Computed values

1. YAuZn in P-62m: DFT (r2SCAN) average Bader volume of Y 15.5 Å³, average Bader volume of Au 28.3 Å³, average Bader volume of Zn 17.9 Å³
2. chalcopyrite-type CuPN2: DFT (r2SCAN) volume 9.6 Å³ per atom
3. MnFeCo2Si2 in No. 26: MACE-MPA-0 (machine-learned potential) (remark: without LO-TO splitting) highest-frequency Γ mode without LO–TO splitting 383 cm^-1
4. SrPd5(11-21) (P6/mmm)/Si2N2O(110) (Cmc21) interface: r2SCAN+rVV10 (remark: this method failed a lab check: work of separation) ideal work of separation (W_sep) 2.28 J m⁻²
5. Sr4GeS5 in No. 79, P = 2 GPa: DFT-PBEsol (remark: without LO-TO splitting) highest-frequency Γ mode without LO–TO splitting 248 cm^-1
6. TiMo5 in No. 65: DFT (r2SCAN) lowest optical phonon frequency at Γ (imaginary shown as negative) 190.6 cm^-1
7. junction between Hg0.1875Cd0.8125S0.875Te0.125 and InAs0.25P0.625Sb0.125 on a (110) InAs substrate: HSE06 + SOC (remark: this method failed a lab check: barrier for electrons) band offset CBM(InAs0.25P0.625Sb0.125) − CBM(Hg0.1875Cd0.8125S0.875Te0.125) 0.105 eV
8. HfPt2Zn in Fm-3m: DFT (r2SCAN) DOS at the Fermi level 0.43 per eV per atom
9. Sn(PF6)F in No. 1, substitutional O on the F site (O_F), 1a site, fractional coordinates 0.03, 0.95, 0.43, growth limit where the defect forms most readily: r2SCAN+rVV10 with HSE06 band edges E_form (E_F at midgap) 0.58 eV
10. ZrGeO4(001) (I41/a)/AlN(10-10) (P63mc): r2SCAN+rVV10 with HSE06 band edges band offset VBM(ZrGeO4) − VBM(AlN) -1.85 eV, band offset CBM(ZrGeO4) − CBM(AlN) -1.67 eV
11. BeB2CN4 in No. 8: rev-vdW-DF2 ΔE_f -0.90 eV atom⁻¹
12. ScPdSb in No. 186: DFT (r2SCAN) ε_2^inter(0.5 eV) 6.9, ε_2^inter(0.75 eV) 18, ε_2^inter(1 eV) 17, ε_2^inter(1.25 eV) 13, ε_2^inter(1.5 eV) 14, ε_2^inter(2 eV) 16
13. AgPdO2 in No. 10: HSE06 + SOC electrical conductivity per relaxation time σ/τ of the undoped material in its most conductive direction at 600 K 0.00013 ×10¹⁸ per Ω m s, electrical conductivity per relaxation time σ/τ of the undoped material in its most conductive direction at 900 K 0.013 ×10¹⁸ per Ω m s, electrical conductivity divided by relaxation time (undoped, second-best conducting axis, 600 K) 8.9e-05 ×10¹⁸ per Ω m s, electrical conductivity divided by relaxation time (undoped, second-best conducting axis, 900 K) 0.0085 ×10¹⁸ per Ω m s, intrinsic conductivity per relaxation time σ/τ at 600 K along the least conductive axis 3.5e-05 ×10¹⁸ per Ω m s, intrinsic conductivity per relaxation time σ/τ at 900 K along the least conductive axis 0.0035 ×10¹⁸ per Ω m s
14. TaPt5Be in No. 123: DFT (r2SCAN) average energy of a set of vacancies 1.32 eV
15. delafossite YbAgO2, (0001) facet, half a plane of Ag termination above O: DFT (r2SCAN) surface energy γ 1.19 J m⁻²
16. TlGaHfBr6 in P-31c: r2SCAN+rVV10 size of the Br NMR quadrupolar coupling C_Q 98.8 MHz, max. NQR freq. (Br) 55.1 MHz
17. LaYB8 in No. 136: DFT (r2SCAN) ΔE_f -0.63 eV atom⁻¹
18. MgPb3S4 in No. 166: DFT-PBEsol calculated energy band gap 0.20 eV
19. Bi5V2O12 in C2: hybrid DFT (HSE06) highest V on-site moment magnitude within atom-centered spheres 0.78 μ_B
20. V4Mn3Co in Pmmm: DFT (r2SCAN) vanadium 3d density of states at the Fermi energy per eV per vanadium atom 0.53, manganese 3d density of states at the Fermi energy per eV per manganese atom 0.38, cobalt 3d density of states at the Fermi energy per eV per cobalt atom 0.27
21. Rb3Cu2NiCl9 in No. 164: r2SCAN+U Cu atomic magnetic moment μ(Cu) -0.45 μ_B, Ni atomic magnetic moment μ(Ni) 1.58 μ_B
22. Nb8Sn2Ge in No. 12: DFT (r2SCAN) average Bader volume of Nb 17.3 Å³, average Bader volume of Sn 22.0 Å³, average Bader volume of Ge 19.5 Å³
23. HfZrS6 in No. 6: HSE06+D3 net magnetization 0.00 μ_B/atom
24. Sr2Ag2PSb in No. 187: DFT (r2SCAN) ΔE_f -0.85 eV atom⁻¹
25. Ni2TeO6 in No. 136: r2SCAN+U ΔE_f -1.04 eV atom⁻¹
26. Ba7Sn3N2 in No. 65: DFT (r2SCAN) mean Bader effective charge Q_B of Ba 1.19 e, mean Bader effective charge Q_B of Sn -1.54 e, mean Bader effective charge Q_B of N -1.86 e
27. NbSi2O6 in No. 162, -0.75% [0001] uniaxial strain: DFT-PBEsol DOS within ~0.2 eV of E_F 0.561 states/eV per atom, strain energy E_s 0.460 meV/atom, axial stress under uniaxial loading (tensile positive) -2.357 GPa
28. Hf3VSi4 in No. 47: MN15-L DOS within ~0.2 eV of E_F 0.492 states/eV per atom
29. LaRuIrP2 in No. 129: DFT (r2SCAN) reflectivity at 450 nm 44 %, reflectivity at 550 nm 42 %, reflectivity at 633 nm 42 %, reflectivity at 650 nm 43 %
30. Cs2KNaH4 in No. 10: r2SCAN shifted to the HSE06 gap refractive index n (λ → ∞) 1.69, electronic contribution to the dielectric constant 2.86, refractive index at 589 nm 1.75, static electronic birefringence 0.009, Δn at 589 nm 0.010, Abbe number V_d 14
31. NiAs-type titanium monoantimonide: DFT (r2SCAN) elastic tensor component C11 132 GPa, elastic tensor component C12 65.8 GPa, elastic tensor component C13 82.1 GPa, elastic tensor component C33 134 GPa, elastic tensor component C44 95.2 GPa
32. SrLa2 in No. 164: DFT (r2SCAN) ε_2^inter(0.5 eV) 52, ε_2^inter(0.75 eV) 41, ε_2^inter(1 eV) 37, ε_2^inter(1.25 eV) 32, ε_2^inter(1.5 eV) 29, ε_2^inter(2 eV) 17